[r²SCAN] Hf5Mn4Al [P4/mmm]: Hf 5d partial density of states at the Fermi level per eV per Hf atom = 0.53, Mn 3d partial density of states at the Fermi level per eV per Mn atom = 0.75, Al 3p partial density of states at the Fermi level per eV per Al atom = 0.12